Formula & Space group & Case & Functional & Remark & Result \\
\hline
NbNiSi2 & P4/nmm & (100) surface, 8.9 Å film & MACE-MPA-0 (machine-learned potential) & - & surface energy 2.26 J/m^2 \\
monoclinic Sr$_3$NiGa$_3$ & C2/m & - & DFT (r2SCAN) & - & Sr 4d partial density of states at the Fermi level per eV per Sr atom 0.44; Ni 3d partial density of states at the Fermi level per eV per Ni atom 0.54; Ga 4s partial density of states at the Fermi level per eV per Ga atom 0.026; Ga 4p partial density of states at the Fermi level per eV per Ga atom 0.70 \\
hexagonal Ba$_3$Sr$_3$Bi$_2$N$_2$ & P6$_3$/mmc & - & r2SCAN+rVV10 & - & root-mean-square displacement of nitrogen along the c axis at 298 K 0.093 Å; 298 K rms displacement ⟨u_⊥c²⟩^(1/2) of nitrogen atoms 0.101 Å \\
monoclinic HfPbGe$_2$O$_8$ & P2/m & - & PET-OMat-S (machine-learned potential) & - & lowest optical phonon frequency at Γ (imaginary shown as negative) 84.74 cm⁻¹; lattice thermal conductivity at 300 K, averaged over x, y and z 9.475 W/(m·K); isotropic average of the lattice thermal conductivity tensor at 300 K in the absence of isotopic disorder 9.529 W/(m·K) \\
monoclinic ZrO$_2$(11-1)/M'-GdTaO$_4$(11-1) heterointerface & - & - & r2SCAN+rVV10 with HSE06 band edges & 4f levels left out & valence band offset E$_v$(ZrO$_2$) − E$_v$(GdTaO$_4$) 0.41 eV; conduction band offset E$_c$(ZrO$_2$) − E$_c$(GdTaO$_4$) 0.01 eV \\
monoclinic La$_6$Mg$_2$Ag & C2/m & - & DFT (r2SCAN) & - & normalized volume derivative of the magnetic moment, (V/M)(dM/dV) 6.23; modulus of hydrostatic compression 27.0 GPa \\
tetragonal Ni$_6$IrPt & P4/mmm & - & DFT (r2SCAN) & - & formation energy -0.03 eV/atom \\
(11-20) trigonal KIrS$_2$ surface & P-3m1 & thickness t = 3.7 Å & MS-PBEl & - & valence band maximum below the vacuum level 3.00 eV \\
tetragonal AgCuIn$_2$Te$_4$ & I-4 & - & r2SCAN+rVV10 & - & vibrational free energy at 50 K 19 meV atom⁻¹; vibrational free energy at 100 K 11 meV atom⁻¹; vibrational free energy at 200 K -19 meV atom⁻¹; vibrational free energy at 298 K -61 meV atom⁻¹; vibrational free energy at 600 K -232 meV atom⁻¹; vibrational free energy at 1000 K -519 meV atom⁻¹ \\
trigonal SrInAlGe$_2$ & P3m1 & - & hybrid DFT (HSE06) & - & theoretical E$_{gap}$ with SO coupling 0.00 eV \\
AlB2-type VB2 & P6/mmm & - & DFT-PBEsol & - & DOS within ~0.4 eV of E$_F$ 0.388 states/eV per atom \\
monoclinic TlSn$_5$Br$_{12}$ & C2/m & - & r2SCAN+rVV10 & - & plasma frequency ω$_p$ 0.29 eV; RMS Fermi velocity 0.70 ×10⁵ m/s; resistivity–mean free path product (ρλ) 424 ×10⁻¹⁶ Ω m²; lowest plasma frequency ω$_p$ 0.19 eV; maximum Drude plasma frequency 0.38 eV; product of resistivity and electron mean free path along the most favourable axis 267 ×10⁻¹⁶ Ω m² \\
(110) tetragonal AgAl$_3$ surface & P4/nmm & thickness t = 10.2 Å & r2SCAN+SOC & - & DOS within ~0.2 eV of E$_F$ 0.429 states/eV per atom \\
CdSnPAs & I212121 & - & r2SCAN+D3(BJ)-ATM & - & theoretical direct band gap 0.414 eV \\
Pd6SnSb2 & P-62m & - & DFT (r2SCAN) & - & ⟨V$_{Bader}$⟩(Pd) 17.1 Å3; ⟨V$_{Bader}$⟩(Sn) 16.0 Å3; ⟨V$_{Bader}$⟩(Sb) 18.1 Å3 \\
Er2Cu2O5 & Pna21 & (001) surface, ending in half a plane of O over Cu, from the bulk band edges & DFT (r2SCAN) & 4f levels left out & surface electron affinity χ 4.35 eV \\
trigonal GeSi$_2$ & P-3m1 & biaxially strained by +1.5% in the (0001) plane & GFN1-xTB (tight binding) & - & theoretical electronic band gap 0.46 eV \\
RbCsPtF6 & P312 & - & DFT-PBEsol & - & formation energy -2.11 eV/atom \\
cubic LiHg$_4$SbTe$_3$ & P-43m & - & r2SCAN+rVV10 & - & theoretical electronic band gap 0.00 eV \\
rhombohedral Y$_8$Sn$_3$Te$_4$Se & R-3m & - & r2SCAN+rVV10 & - & 4d-projected electron count per Y site in the occupied bands 2.0; E$_F$-referenced center of mass of the occupied Y 4d partial DOS -2.97 eV; 5s-projected electron count per Sn site in the occupied bands 1.3; E$_F$-referenced center of mass of the occupied Sn 5s partial DOS -7.56 eV; 5p-projected electron count per Sn site in the occupied bands 3.3; E$_F$-referenced center of mass of the occupied Sn 5p partial DOS -1.89 eV \\
AgCuSbS4 & Imma & - & DFT (r2SCAN) & - & V$_{zz}$(Ag) 2.71 ×10²¹ V/m²; asymmetry parameter η of the Ag EFG tensor 0.84; V$_{zz}$(Cu) -4.15 ×10²¹ V/m²; asymmetry parameter η of the Cu EFG tensor 0.06; Cu NQCC (absolute value) 22.1 MHz; highest Cu NQR frequency 11.0 MHz \\
rhombohedral Sr$_2$NBr & R-3m & absolute temperature 300 K & DFT (r2SCAN) & - & Λ$_{median}$ of heat-carrying phonons 14 nm; median group velocity of heat-carrying phonons 2.2 km s⁻¹; median lifetime of the phonons responsible for heat conduction 6.2 ps \\
orthorhombic SrTa$_2$F$_{11}$ & Ibam & - & DFT (r2SCAN) & - & ⟨V$_{Bader}$⟩(Sr) 16.2 Å3; ⟨V$_{Bader}$⟩(Ta) 9.6 Å3; ⟨V$_{Bader}$⟩(F) 14.8 Å3 \\
Y2AsO2 & I4/mmm & - & SevenNet-l3i5 (machine-learned potential) & - & atomic volume 18.7 A^3/atom \\